Formula	Symmetry	System	Method	Remark	Result
NaCl-type cadmium selenide	-	[110]–[001] shear strain: +5.4%	HSEsol	-	strain energy Es 6.516 meV/atom; shearing stress 1.729 GPa
Cu₂BeSiS₄	I-42m	neutral vacant beryllium site, Be-rich limit	r²SCAN	-	energy of formation with atoms fixed at their unrelaxed positions 2.60 eV
intermetallic Ba₂ZnIn₄Al₃	P-4m2	-	r²SCAN	-	per-atom electron population of the occupied Ba(5p) states 5.9; Ba 5p-band center vs. EF (occupied states) -13.80 eV; per-atom electron population of the occupied Zn(3d) states 10; Zn 3d-band center vs. EF (occupied states) -7.35 eV; per-atom electron population of the occupied In(5s) states 1.2; In 5s-band center vs. EF (occupied states) -5.79 eV
CuSe₃Br	Pmna	-	revTPSS	-	second-order elastic constant C33 52.1 GPa; second-order elastic constant C44 13.2 GPa; second-order elastic constant C66 9.2 GPa
K2CaUS4	P2/m	-	r2SCAN+rVV10	-	hole effective mass along the b axis 0.70 mₑ; hole effective mass along a direction 18° from [101] 32 mₑ
intermetallic CrNi₂Al₃	P4/mmm	-	MACE-MPA-0 (machine-learned potential)	not the ground state	average volume per atom 12.6 A^3/atom
ScAsTe	P4/nmm	germanium-on-arsenic substitution, substitution level 1/8	DFT-LDA	-	DOS within ~0.4 eV of EF 0.317 states/eV per atom
intermetallic FeAl₆	Cmcm	at T = 300 K	r²SCAN	-	100 × F_cubic/F_harmonic at classical thermal displacements 16; four-phonon share of heat-carrying phonon scattering in per cent 10; tunnelling contribution as a percentage of thermal conductivity 12
C₁₂H₁₀CuN₂O₆	Cc	-	r2SCAN+rVV10	-	electron effective mass along a direction 9° from [001] 14 mₑ; electron mass in a direction 9° away from the perpendicular to the b–c plane 22 mₑ; electron effective mass along b 39 mₑ
SrPH	R3m	-	r²SCAN	-	m*_DOS (electrons) 1.0 mₑ; effective density of states for electrons at T = 300 K 2.7e+19 per cm³; energy distance from the lowest conduction band to the next 3.23 eV; effective mass (holes) 0.52 mₑ; density of states effective mass of holes 0.80 mₑ; effective DOS Nv (T = 300 K) 1.8e+19 per cm³
La₃Si₄ (lanthanum silicide)	Immm	-	r²SCAN	-	average formation energy E_f for a vacancy set 1.16 eV
intermetallic Zr₂TiZn₃(100) surface	P4/mmm	terminated by Zr₂Ti over 3 Zn and, on the other side, terminated by 3 Zn over Zr₂Ti	r²SCAN	-	average surface energy 2.07 J/m2; average isotropic surface stress (positive = tensile) 2.7 N/m
K₂ThCl₆ (potassium thorium chloride)	P2₁/c	-	r2SCAN+rVV10	-	average volume per atom 31.2 A^3/atom
alpha-quartz-type ferric phosphate	P3₁21	-	r2SCANh	-	electronic band gap (r2SCANh hybrid meta-GGA) 3.68 eV; Eg,dir − Eg (r2SCANh) 0.00 eV
CsCaTiCl6	C2	-	r2SCAN+U+rVV10 shifted to the HSE06 gap	-	refractive index at 589 nm at 36° to the c axis 1.66; n (λ = 589 nm, E at 37° to a) 1.68; refractive index along the b axis at 589 nm 1.69
BaLaCuS₃ (barium lanthanum copper sulfide)	Pnma	-	r2SCAN with spin–orbit coupling	The undoped crystal's own electrons and holes change the coefficient by 10 μV/K or more up to 10¹⁸ per cm³ at 900 K, and the second set's often at heavier doping and lower temperature too. Those values hang on the gap, and on giving electrons and holes the same relaxation time. r2SCAN usually makes a gap too narrow	undoped electrical conductivity over relaxation time along the a axis at 900 K 0.0026 ×10¹⁸ per Ω m s; relaxation-time-normalized electrical conductivity of the undoped crystal parallel to the b axis at 900 K 0.0055 ×10¹⁸ per Ω m s; σcc/τ at zero doping and T = 900 K 0.0020 ×10¹⁸ per Ω m s